## MnCrO₄ (Cmcm, orthorhombic)
r2SCAN+U results
modulus of the chromium nuclear quadrupole coupling e²Qq/h: 3.31 MHz
highest-frequency Cr NQR line: 1.65 MHz

## CaLaNi₂Pt₆B₂ (Cmmm, orthorhombic)
r²SCAN results
modulus of the lanthanum nuclear quadrupole coupling e²Qq/h: 70.1 MHz
highest-frequency La NQR line: 15.0 MHz
electric field gradient Vzz at Ni: -2.42 ×10²¹ V/m²
EFG asymmetry parameter η at the Ni site: 0.58
modulus of the nickel nuclear quadrupole coupling e²Qq/h: 9.48 MHz
highest-frequency Ni NQR line: 5.00 MHz

## Rb2HfI2Cl4 (I4/mmm)
r2SCAN+rVV10 results
modulus of the hafnium nuclear quadrupole coupling e²Qq/h: 1695 MHz
highest-frequency Hf NQR line: 363 MHz
electric field gradient Vzz at I: 20.9 ×10²¹ V/m²
EFG asymmetry parameter η at the I site: 0.00
modulus of the iodine nuclear quadrupole coupling e²Qq/h: 348 MHz
highest-frequency I NQR line: 104 MHz

## TlAgCo₂Cl₆ (C2/c, monoclinic)
r2SCAN+U+rVV10 results
modulus of the cobalt nuclear quadrupole coupling e²Qq/h: 5.78 MHz
highest-frequency Co NQR line: 1.20 MHz

## K2Li2UTe4 (C2/m)
r2SCAN+rVV10 results
modulus of the lithium nuclear quadrupole coupling e²Qq/h: 0.023 MHz
highest-frequency Li NQR line: 0.012 MHz

## ScPt₂Cu (I4/mmm, tetragonal)
r²SCAN results
modulus of the copper nuclear quadrupole coupling e²Qq/h: 25.4 MHz
highest-frequency Cu NQR line: 12.7 MHz

## AgGaOS (P2₁/c, monoclinic)
r²SCAN results
modulus of the sulfur nuclear quadrupole coupling e²Qq/h: 14.7 MHz
highest-frequency S NQR line: 7.91 MHz

## LaPdSn₂ (P2₁/m, monoclinic)
r²SCAN results
modulus of the palladium nuclear quadrupole coupling e²Qq/h: 24.6 MHz
highest-frequency Pd NQR line: 7.38 MHz

## SrCrN2 (P21/c)
r²SCAN results
modulus of the chromium nuclear quadrupole coupling e²Qq/h: 10.6 MHz
highest-frequency Cr NQR line: 5.92 MHz

## BaGeOF₄ (Pbcm, orthorhombic)
r²SCAN results
modulus of the germanium nuclear quadrupole coupling e²Qq/h: 25.2 MHz
highest-frequency Ge NQR line: 4.07 MHz
electric field gradient Vzz at O: 11.2 ×10²¹ V/m²
EFG asymmetry parameter η at the O site: 0.57
modulus of the oxygen nuclear quadrupole coupling e²Qq/h: 6.93 MHz
highest-frequency O NQR line: 1.97 MHz

## Ti₄GaN₂ (Cmcm, orthorhombic)
r²SCAN results
modulus of the nitrogen nuclear quadrupole coupling e²Qq/h: 0.416 MHz
highest-frequency N NQR line: 0.370 MHz

## Ca₂MnAl₂Si₄BO₁₆ (P-1, triclinic)
r2SCAN+U results
modulus of the boron nuclear quadrupole coupling e²Qq/h: 0.591 MHz
highest-frequency B NQR line: 0.324 MHz

## CsBa₂Mn₂F₁₁ (I4/mmm, tetragonal)
r2SCAN+U results
modulus of the barium nuclear quadrupole coupling e²Qq/h: 10.8 MHz
highest-frequency Ba NQR line: 5.42 MHz
electric field gradient Vzz at Mn: -8.56 ×10²¹ V/m²
EFG asymmetry parameter η at the Mn site: 0.00
modulus of the manganese nuclear quadrupole coupling e²Qq/h: 68.3 MHz
highest-frequency Mn NQR line: 20.5 MHz

## Mg2Ag9Zn (P4/mmm)
r²SCAN results
modulus of the zinc nuclear quadrupole coupling e²Qq/h: 0.999 MHz
highest-frequency Zn NQR line: 0.300 MHz

## Cs₄La₃BiS₈ (R-3m, rhombohedral)
r2SCAN+rVV10 results
modulus of the bismuth nuclear quadrupole coupling e²Qq/h: 49.8 MHz
highest-frequency Bi NQR line: 8.31 MHz

## CsLiOs2O8 (C2/m)
r²SCAN results
modulus of the lithium nuclear quadrupole coupling e²Qq/h: 0.065 MHz
highest-frequency Li NQR line: 0.033 MHz

## ZnAlSn (P4/nmm, tetragonal)
r²SCAN results
modulus of the aluminum nuclear quadrupole coupling e²Qq/h: 3.21 MHz
highest-frequency Al NQR line: 0.962 MHz
electric field gradient Vzz at Sn: -5.44 ×10²¹ V/m²
EFG asymmetry parameter η at the Sn site: 0.00

## K₂S₂O₈ (P-1, triclinic)
r²SCAN results
modulus of the sulfur nuclear quadrupole coupling e²Qq/h: 12.8 MHz
highest-frequency S NQR line: 6.42 MHz

## Sc₃GaO (P6₃/mmc, hexagonal)
r²SCAN results
modulus of the gallium nuclear quadrupole coupling e²Qq/h: 3.49 MHz
highest-frequency Ga NQR line: 1.74 MHz
electric field gradient Vzz at O: -3.12 ×10²¹ V/m²
EFG asymmetry parameter η at the O site: 0.00
modulus of the oxygen nuclear quadrupole coupling e²Qq/h: 1.93 MHz
highest-frequency O NQR line: 0.579 MHz

## Cs₂Na₂ThO₄ (C2/m, monoclinic)
r²SCAN results
modulus of the sodium nuclear quadrupole coupling e²Qq/h: 4.35 MHz
highest-frequency Na NQR line: 2.31 MHz
electric field gradient Vzz at Th: 53.2 ×10²¹ V/m²
EFG asymmetry parameter η at the Th site: 0.15
modulus of the thorium nuclear quadrupole coupling e²Qq/h: 3997 MHz
highest-frequency Th NQR line: 1193 MHz

## RbScO2 (R-3m)
r²SCAN results
modulus of the scandium nuclear quadrupole coupling e²Qq/h: 18.3 MHz
highest-frequency Sc NQR line: 3.91 MHz
electric field gradient Vzz at O: -0.32 ×10²¹ V/m²
EFG asymmetry parameter η at the O site: 0.00
modulus of the oxygen nuclear quadrupole coupling e²Qq/h: 0.197 MHz
highest-frequency O NQR line: 0.059 MHz

## Na₃Ce₃GeS₈ (R-3m, rhombohedral)
r2SCAN+rVV10 results
modulus of the germanium nuclear quadrupole coupling e²Qq/h: 7.15 MHz
highest-frequency Ge NQR line: 1.19 MHz

## Ba₂IrPdGa₆ (R-3m, rhombohedral)
r²SCAN results
modulus of the palladium nuclear quadrupole coupling e²Qq/h: 68.0 MHz
highest-frequency Pd NQR line: 20.4 MHz
electric field gradient Vzz at Ga: -10.7 ×10²¹ V/m²
EFG asymmetry parameter η at the Ga site: 0.38
modulus of the gallium nuclear quadrupole coupling e²Qq/h: 44.1 MHz
highest-frequency Ga NQR line: 22.6 MHz

## Zr₂Ir₄GaSi₃ (P-4m2, tetragonal)
r²SCAN results
modulus of the gallium nuclear quadrupole coupling e²Qq/h: 7.68 MHz
highest-frequency Ga NQR line: 3.84 MHz